According to PBEsol, La6GePb2 (Amm2) has a cell volume (18 atoms) of 560.5 Å³.
According to r²SCAN, Ti3Cu4Al2 (P-3m1) has a cell volume of 125.2 Å³ and a number of formula units Z of 1.